r²SCAN run on NbTiGe in P-62m (remark: doubtful) finished: ρph(300 K) in the ab plane = 107.8 μΩ-cm, phonon-limited electrical resistivity ρc at room temperature = 184.4 μΩ-cm, electron-phonon coupling constant λ = 0.483, electron MFP at room temperature = 2.437 nm
GGA-PBEsol run on LaCuSnS3 in P2_1/m, under biaxial strain of -2% in the (001) plane finished: cell parameter a = 3.954 Å, unit cell dimension b = 10.56 Å, cell parameter along the c axis = 6.710 Å, ρ = 5.175 g/cm^3, mean NN distance = 2.467 Å, minimum distance from Cu to its nearest neighbors = 2.308 Å
r2SCAN+U run on NiZr(BO3)2 in R-3 finished: site magnetic moment (max.) = 1.74 Bohr magnetons, spontaneous magnetization = 0.00 T, FM stabilisation energy against the most favourable competing order = -1 meV per magnetic atom
r²SCAN run on Hf4CuAlN2 in P-6m2 finished: interband imaginary permittivity ε″ at 3 eV = 15, interband imaginary permittivity ε″ at 5 eV = 6.5
HSE run on BaHfSi3O9 in P-6c2, nitrogen substituting for oxygen, Wyckoff site 6k, x = 0.42, y = 0.28, z = 0.25 (remark: further charges may be stable) finished: acceptor level (0/-1) above Ev = 2.53 eV, acceptor level (0/-1) below Ec = 3.95 eV
r2SCAN+D4 run on Ca2SF2 in P-3m1, sheared by +4.5% between the [0001] and [1-100] axes finished: lowest q = 0 optical phonon frequency ν_opt (minus sign if imaginary) = 151.4 cm-1, mean high-frequency relative permittivity = 3.183, n∞ (orientational average) = 1.784
r²SCAN run on Ti10GeSb6 in P-31m finished: compression modulus = 123 GPa
r2SCAN+rVV10 run on Tl3BiSe4 in R-3m finished: reflectance at a wavelength of 450 nm = 52 %, reflectance at a wavelength of 550 nm = 47 %, reflectance at a wavelength of 633 nm = 45 %, reflectance at a wavelength of 650 nm = 43 %
r²SCAN run on Ni8Sn in I4/mmm, under biaxial strain of -1.5% in the (001) plane finished: lowest q = 0 optical phonon frequency ν_opt (minus sign if imaginary) = 139.0 cm-1
r2SCAN+rVV10 run on R3m KNO3(11-20) on I-42d CuGaSe2(101) finished: work of separation = 0.371 J/m^2, minimum atom–atom distance between film and substrate = 2.07 Å, interface dipole = -1.83 eV
r²SCAN run on KYO2 in R-3m finished: rms displacement of K along c at 298 K = 0.095 Å, 298 K rms displacement ⟨u_⊥c²⟩^(1/2) of potassium atoms = 0.112 Å, rms displacement of Y along c at 298 K = 0.077 Å, 298 K rms displacement ⟨u_⊥c²⟩^(1/2) of yttrium atoms = 0.061 Å, rms displacement of O along c at 298 K = 0.084 Å, 298 K rms displacement ⟨u_⊥c²⟩^(1/2) of oxygen atoms = 0.078 Å
GGA-PBEsol run on Sc4CoCu3 in P4/mmm, under biaxial strain of -2.4% in the (001) plane finished: electronic DOS in a window of about ±0.2 eV centered on the Fermi energy = 0.726 states/eV per atom, spin polarisation near the Fermi level = -0.35 %, MCA energy (positive for easy-axis anisotropy) = 0.001 meV atom⁻¹, MAE per unit volume (positive for easy-axis anisotropy) = 0.008 MJ/m³, orbital magnetic moment of the most magnetic element = 0.025 Bohr magnetons, avg. in-plane stress (+ = tension) = -3.048 GPa
r2SCAN with HSE06 band edges run on Mg3Al14O24 in Cm, Cl on O's site, site 2a at 0.27 0 0.63 (remark: further charges may be stable) finished: number of unpaired spins in charge state +1 = 0.00, number of unpaired spins in charge state 0 = 1
HSE run on SbTe2 in C2/m finished: calculated energy gap = 0.43 eV
r²SCAN run on Nb2RuTe4 in C2/m finished: reflectance at a wavelength of 450 nm = 43 %, reflectance at a wavelength of 550 nm = 45 %, reflectance at a wavelength of 633 nm = 42 %, reflectance at a wavelength of 650 nm = 42 %
Boltzmann equation in r2SCAN+U run on ordered W0.5Mo0.5O2 in Cmmm, temperature: 300 (remark: without scattering by spins) finished: average κ_lat (r2SCAN+U, 300 K) = 40.9 W/m-K, r2SCAN+U BTE phonon thermal conductivity κph in the direction of poorest heat conduction at room temperature = 26.75 W/m-K, ratio of maximum to minimum directional lattice thermal conductivity at room temperature from the Boltzmann transport equation with r2SCAN+U = 2.46
MACE-MPA-0 (machine-learned potential) run on CaMgZnSi2 in I-4m2 finished: heat of formation = -0.31 eV atom⁻¹
r2SCAN+rVV10 shifted to the HSE06 gap run on SbOF3 in P-1 finished: E_onset (direct absorption, α = 1/μm) = 5.09 eV, calculated optical absorption onset relative to Eg = 0.19 eV, E_onset (direct absorption, α = 10/μm) = 5.78 eV, 589 nm absorption coefficient due to k-conserving transitions = 0.00 per μm, limiting efficiency of a 0.5-micrometre-thick solar cell based on the direct absorption spectrum = 0.0 %
MGGAC run on Hf2TiS4Se2 in P-3m1 finished: calculated lowest direct band-gap energy E_dir = 0.528 eV
r²SCAN run on Hf3Pd5 in P4/mmm finished: Drude plasma frequency = 4.33 eV, Fermi velocity vF (rms) = 5.30 ×10⁵ m/s, λ × ρ0 = 14.4 ×10⁻¹⁶ Ω m², lowest free-carrier plasma energy = 3.35 eV, largest principal plasma frequency = 4.74 eV, best-axis ρλ = 12.0 ×10⁻¹⁶ Ω m²
r2SCAN+rVV10 run on TeSeO(10-1) surface in P2_1/m, outermost layer Te, subsurface O, from the bulk band edges finished: surface electron affinity (EA) = 3.94 eV
HSE run on C8H4Cr2S8P2 in Cmce finished: calculated lowest direct band-gap energy E_dir = 2.021 eV, harmonic mean of the directional hole effective masses = 1.217 mₑ
r2SCAN shifted to the HSE06 gap run on Ca2PtO4 in Pbam finished: long-wavelength refractive index = 2.14, high-frequency dielectric constant = 4.60, refractive index at 589 nm = 2.21, long-wavelength refractive-index anisotropy = 0.169, Δn(589 nm) = 0.190, Abbe coefficient = 21
PBEsol+SOC run on CaIrGe2 in R-3m finished: electronic DOS in a window of about ±0.2 eV centered on the Fermi energy = 0.588 states/eV per atom
r²SCAN run on CuPN2 in I-42d, calculated at 300 K finished: median mean free path of heat-carrying phonons = 320 nm, v_median of heat-carrying phonons = 4.2 km s⁻¹, thermal-conductivity-weighted median phonon lifetime = 68 ps
HSE run on K3SnAs3 in Cm finished: calculated band-gap energy (incl. SOC) = 0.00 eV
r²SCAN run on NiPt3Be2 in P4/mmm finished: compression modulus = 230 GPa
r²SCAN run on tilasite (CaMg(AsO4)F) finished: ρ = 3.80 g/cm^3, E_compound − E_competing phases = -30 meV atom⁻¹, crystal binding energy relative to isolated atoms = 5.09 eV atom⁻¹ [lab value: density = 3.77 g/cm³ (tilasite, single crystal)]
r2SCAN with HSE06 band edges run on hexagonal Li2O2 in P63/mmc, Li vacancy, site 2c at 1/3 2/3 0.25, in equilibrium with the phases into which the crystal would decompose (remark: further charges may be stable) finished: defect formation energy ΔHD,q (q = -1, EF = EV) = 2.23 eV
DD-RSH-CAM run on ScSbSe3 in R3m, magnesium substituting for scandium finished: acceptor level (0/-1) above Ev = 0.01 eV, acceptor level (0/-1) below Ec = 1.25 eV
r²SCAN run on TiIrGa5 in P4/mmm finished: G = 41.5 GPa, tensile modulus = 112 GPa, Poisson's ratio ν = 0.35, ρ = 8.64 g/cm^3, K = 122 GPa, AU = 0.54
r2SCAN+U run on Li3Ni3IO8 in R-3m finished: density-of-states mass of conduction electrons = 0.69 mₑ, NC (300 K) = 1.4e+19 per cm³, energy difference from the first conduction band to the next with the same spin = 0.82 eV, mh* = 7.6 mₑ, mh* (DOS) = 14 mₑ, valence band effective density of states Nv at room temperature = 1.4e+21 per cm³